With EAM (force field), we obtain for D022 TaPd3 (+3% biaxial strain in the (001) plane, other dimensions held) a lowest optical phonon at the zone centre (negative if imaginary) of 89.42 cm⁻¹.

With GGA-PBEsol, we obtain for Hg3STe2 in P63mc a lowest optical phonon at the zone centre (negative if imaginary) of 13.40 cm⁻¹.

Calculations on Ta2VRh in P4/mmm with optPBE-vdW yield a lowest optical phonon at the zone centre (negative if imaginary) of 98.26 cm⁻¹.

Calculations on PtNiGeSi in Pmn21 with MACE-MPA-0 (machine-learned potential) yield a lowest optical phonon at the zone centre (negative if imaginary) of 62.94 cm⁻¹.

With r2SCAN+D3(BJ), we obtain for Sn4TiS4Se6 in P3m1 (at 2 GPa) a lowest optical phonon at the zone centre (negative if imaginary) of 17.27 cm⁻¹.

With r2SCAN+D3(BJ), we obtain for InBr2I in P-1 (at 2 GPa) a lowest optical phonon at the zone centre (negative if imaginary) of 41.55 cm⁻¹.

With GFN1-xTB (tight binding), we obtain for InGa2Al2As5 in I-4m2 a lowest optical phonon at the zone centre (negative if imaginary) of 28.09 cm⁻¹.

Calculations on Cs2PdF6 in P-3m1 (at 20 GPa) with r2SCAN+D3(BJ)-ATM yield a lowest optical phonon at the zone centre (negative if imaginary) of 104.5 cm⁻¹, a mean electronic relative permittivity of 3.345, a long-wavelength refractive index (mean over directions) of 1.829 and a birefringence (extraordinary less ordinary index) of -0.005.

Calculations on ZnTeO4 in P2/c (+2.4% biaxial strain in the (010) plane) with HSE yield a lowest optical phonon at the zone centre (negative if imaginary) of 100.8 cm⁻¹.

With r²SCAN, we obtain for cubic perovskite caesium magnesium chloride in Pm-3m (at 2 GPa) a lowest optical phonon at the zone centre (negative if imaginary) of 94.08 cm⁻¹, a mean electronic relative permittivity of 2.928, a long-wavelength refractive index (mean over directions) of 1.711 and a birefringence (extraordinary less ordinary index) of 0.000.

With HSE, we obtain for Cs2InScS4 in P-3m1 a lowest optical phonon at the zone centre (negative if imaginary) of 43.39 cm⁻¹.

With PET-OMat-S+D3(BJ) (machine-learned potential), we obtain for BaAl2Se4 in I422 a lowest optical phonon at the zone centre (negative if imaginary) of 26.34 cm⁻¹, a mean lattice thermal conductivity at 300 K of 2.229 W/(m K), a lattice thermal conductivity across the c axis at 300 K of 1.366 W/(m K), a lattice thermal conductivity along the c axis at 300 K of 3.954 W/(m K) and a mean lattice thermal conductivity at 300 K with a single isotope of each element of 2.256 W/(m K).

With PET-MAD-S 1.6 (machine-learned potential), we obtain for K2ScAlF4Cl4 in I4/mmm a lowest optical phonon at the zone centre (negative if imaginary) of -39.51 cm⁻¹.

Calculations on KCuI2 in I-42d with r²SCAN yield a lowest optical phonon at the zone centre (negative if imaginary) of 24.56 cm⁻¹.

With SevenNet-l3i5 (machine-learned potential), we obtain for NiSn in P21/m (on the lattice of CuSn) a lowest optical phonon at the zone centre (negative if imaginary) of 11.17 cm⁻¹.

With PET-OMat-S (machine-learned potential), we obtain for Cu2ZrP2 in P-3m1 (+4.5% uniaxial strain along [0001], other dimensions held) a lowest optical phonon at the zone centre (negative if imaginary) of 98.89 cm⁻¹.